At the HSE06 + spin-orbit coupling level, holes in ScMgAg2F7 (Imm2) (remark: The holes are so heavy that they may hop rather than move in bands, which the calculation assumes) shows a Seebeck coefficient (1e+18 cm⁻³ doping, 300 K) of 786 μV/K, a Seebeck coefficient (1e+19 cm⁻³ doping, 300 K) of 587 μV/K, a Seebeck coefficient (1e+20 cm⁻³ doping, 300 K) of 389 μV/K and a Seebeck coefficient (1e+21 cm⁻³ doping, 300 K) of 191 μV/K.